{"compound": "Zn4P6N12S", "space_group": "I-43m", "system": "Al substituting for Zn", "method": "r²SCAN with HSE06 band edges", "full width at half maximum of the emission band at 300 K for hole capture at charge 0 [eV]": 0.71}
{"compound": "BaDy2PdO5", "space_group": "P4/mbm", "system": "Dy vacancy", "method": "r²SCAN with HSE06 band edges", "remark": "further charges may be stable", "spectral width of the emission at T = 300 K (e⁻ capture, initial q = -2) [eV]": 0.56}
{"compound": "HfTiO4", "space_group": "P2/c", "system": "Nb substituting for Hf", "method": "r²SCAN with HSE06 band edges", "remark": "further charges may be stable", "full width at half maximum of the emission band at 300 K for hole capture at charge 0 [eV]": 0.60}
{"compound": "α-PbO2-type GeO2", "system": "N substituting for O", "method": "r²SCAN with HSE06 band edges", "full width at half maximum of the emission band at 300 K for hole capture at charge -1 [eV]": 0.68}
{"compound": "Ti3O3N2", "space_group": "Cm", "system": "Mn substituting for Ti, site 2a at 0.73 0 0.89", "method": "r²SCAN with HSE06 band edges", "remark": "further charges may be stable", "spectral width of the emission at T = 300 K (e⁻ capture, initial q = +1) [eV]": 0.57}
{"compound": "Sr2GeO4", "space_group": "P21/c", "system": "O vacancy defect, site 4e at 0.33 0.75 0.31", "method": "DD-RSH-CAM", "remark": "further charges may be stable", "full width at half maximum of the emission band at 300 K for hole capture at charge 0 [eV]": 0.69}
{"compound": "4H-SiC", "system": "Mg substituting for Si, site 2a at 0 0 0", "method": "DFT-HSE06", "spectral width of the emission at T = 300 K (e⁻ capture, initial q = -1) [eV]": 0.39}
{"compound": "ZnGeAsP", "space_group": "Cc", "system": "P vacancy defect", "method": "r²SCAN with HSE06 band edges", "full width at half maximum of the emission band at 300 K for hole capture at charge -1 [eV]": 0.22}
{"compound": "MgGeN2", "space_group": "I-42d", "system": "Mg vacancy defect", "method": "r²SCAN with HSE06 band edges", "remark": "further charges may be stable", "spectral width of the emission at T = 300 K (e⁻ capture, initial q = -1) [eV]": 0.51}
{"compound": "Na6MgS4", "space_group": "P63mc", "system": "Li substituting for Mg", "method": "r²SCAN with HSE06 band edges", "spectral width of the emission at T = 300 K (e⁻ capture, initial q = 0) [eV]": 0.52}
{"compound": "RhTe6I3", "space_group": "R-3c", "system": "Te vacancy defect", "method": "r²SCAN+rVV10 with HSE06 band edges", "remark": "further charges may be stable", "spectral width of the emission at T = 300 K (e⁻ capture, initial q = +1) [eV]": 0.22}
{"compound": "YAl7N8", "space_group": "Cm", "system": "interstitial N", "method": "r²SCAN with HSE06 band edges", "full width at half maximum of the emission band at 300 K for hole capture at charge -1 [eV]": 0.64}